Simulation summary

Compound; Symmetry; Method; Remark; Heat of formation [eV per atom]
Pt7RhO15F; R3; B3LYP; -; -0.55
Zr3RhO; Cmcm; r2SCAN meta-GGA; -; -1.55
Ge4Te3Se; Pm-3m; MACE-MPA-0 (machine-learned potential); -; -0.11
MnFe2Ni; I4/mmm; r2SCAN-L; doubtful: it includes the strain energy of another functional's geometry; 0.12
Ba2YGaTe5; Cmc2_1; HSE06 hybrid DFT; -; -1.52
Sr-122; I4/mmm; BEEF-vdW; -; -0.53
LaNi2Ga2; Fddd; r2SCAN meta-GGA; -; -0.56
Tl2AlCr2Se6; C2/m; r2SCAN meta-GGA; -; -0.75
BaSrRh2O6; P3m1; GGA-PBEsol; -; -1.66
Pd2AgB; R-3m; r2SCAN meta-GGA; -; -0.15
CaAcReO6; P312; r2SCAN meta-GGA; -; -2.71
Pd2SnBi2; Cmcm; r2SCAN+rVV10; -; -0.28
Al4GaN5; I-4m2; vdW-DF-C09; doubtful: it includes the strain energy of another functional's geometry; -1.52
Hf4FeSi; P4/mcc; r2SCAN meta-GGA; -; -0.38
SrIn2Se4; I422; MACE-MPA-0 (machine-learned potential); -; -0.97
Cd3Zn3S4Se2; C2/m; r2SCAN meta-GGA; -; -0.64
LuInOSe2; P4/nmm; MS1; -; -1.75
HfTa3Ga4Sb4; I4mm; vdW-DF-cx; doubtful: it includes the strain energy of another functional's geometry; -0.22
Eu3Mg5Ge5; Pnma; r2SCAN meta-GGA; -; -0.58
Ca3Zn4Al7; C2/m; r2SCAN meta-GGA; -; -0.28
TaNbPt2Pd8; C2/m; r2SCAN+rVV10; -; -0.44
Ce7BiO16; Fm-3m; r2SCAN meta-GGA; -; -3.35
Ta6PtAl; Pm-3; r2SCAN meta-GGA; -; -0.32
Y3Ni6Ga2; Im-3m; r2SCAN meta-GGA; -; -0.52